{"compound": "monoclinic Cd(OH)2", "method": "r2SCAN+rVV10", "unit cell volume (Z = 4) [Å³]": 196.0}
{"compound": "LuNiSi3", "space_group": "#65", "method": "RPBE", "unit cell volume (Z = 4) [Å³]": 324.6}
{"compound": "orthorhombic Bi2SiO5", "space_group": "#36", "method": "r2SCANh", "unit cell volume [Å³]": 443.8, "number of atoms in the cell": 32}
{"compound": "Mn5Fe5Ga2", "space_group": "#12", "method": "r²SCAN", "unit cell volume (Z = 2) [Å³]": 313.0, "volume per atom [Å³]": 13.04}
{"compound": "LiInAuSn", "space_group": "#216", "method": "r²SCAN", "unit cell volume [Å³]": 327.0, "number of formula units Z": 4}
{"compound": "MnFeC2O6", "space_group": "#148", "method": "GGA-PBE", "unit cell volume (hexagonal axes) [Å³]": 306.0, "number of formula units Z": 3}
{"compound": "AlB2-type ZrB2", "method": "SCAN", "unit cell volume (3 atoms) [Å³]": 30.62}
{"compound": "In2Al2AsSb3", "space_group": "#42", "method": "BEEF-vdW", "unit cell volume (32 atoms) [Å³]": 1019, "volume per atom [Å³]": 31.83}
{"compound": "Zr2MgIn", "space_group": "#139", "method": "MACE-MPA-0 (machine-learned potential)", "unit cell volume (8 atoms) [Å³]": 176.7, "volume per atom [Å³]": 22.09}
{"compound": "SrMg2Al", "space_group": "P4/mmm", "method": "GGA-PBEsol", "unit cell volume (Z = 1) [Å³]": 105.7, "volume per atom [Å³]": 26.42}
{"compound": "MgCd3S4", "space_group": "#160", "method": "r2SCAN+D3(BJ)", "unit cell volume (hexagonal axes) [Å³]": 583.8, "number of formula units Z": 3}
{"compound": "Pt2ZnAl2Si", "space_group": "#115", "method": "r²SCAN", "unit cell volume [Å³]": 100.2, "number of formula units Z": 1}
{"compound": "MoTlOCl4", "space_group": "C2", "method": "optPBE-vdW", "unit cell volume (Z = 2) [Å³]": 352.0}
{"compound": "K2TaSbO6", "space_group": "#225", "method": "PBE+U", "unit cell volume [Å³]": 526.7, "number of formula units Z": 4, "volume per atom [Å³]": 13.17}
{"compound": "Heusler ScPd2Sn", "space_group": "Fm-3m", "method": "r²SCAN", "unit cell volume (Z = 4) [Å³]": 280.0, "volume per atom [Å³]": 17.50}
{"compound": "Ba2Rh3IrP4", "space_group": "#115", "method": "r²SCAN", "unit cell volume [Å³]": 198.6, "number of formula units Z": 1}
{"compound": "WVS3Se", "space_group": "#156", "method": "PBE+D3(BJ)", "unit cell volume [Å³]": 105.8, "number of atoms in the cell": 6}
{"compound": "MoCo", "space_group": "#123", "method": "r2SCAN+rVV10", "unit cell volume (Z = 1) [Å³]": 25.23}
{"compound": "Zr3SeS", "space_group": "Cmcm", "method": "r2SCAN+rVV10", "unit cell volume [Å³]": 409.5, "number of atoms in the cell": 20, "volume per atom [Å³]": 20.48}
{"compound": "ZrZn2Si", "space_group": "#123", "method": "HSE", "unit cell volume [Å³]": 63.75, "number of formula units Z": 1, "volume per atom [Å³]": 15.94}
{"compound": "VZn3", "space_group": "#194", "method": "r²SCAN", "unit cell volume (8 atoms) [Å³]": 112.6}
{"compound": "YZnAl", "space_group": "#194", "method": "PET-OMat-S (machine-learned potential)", "unit cell volume [Å³]": 124.5, "number of atoms in the cell": 6}
{"compound": "L12 AgCu3", "space_group": "#221", "method": "OFR2", "unit cell volume [Å³]": 50.90, "number of atoms in the cell": 4}
{"compound": "Sc5PdGa4", "space_group": "#123", "method": "r²SCAN", "unit cell volume [Å³]": 185.2, "number of formula units Z": 1, "volume per atom [Å³]": 18.52}